Calculated properties

| compound | symmetry | case | functional | result |
|---|---|---|---|---|
| Mn3CrO6 | R-3 | (11-20) surface, ending in O over Mn, from the bulk band edges | r²SCAN+U | surface ionization energy 4.8 eV |
| Zr6In5Al | Immm | - | DFT-r2SCAN | electrons per atom (filled shells, Al 3p) 2.2; band centre from the Fermi level (filled shells, Al 3p) -2.63 eV |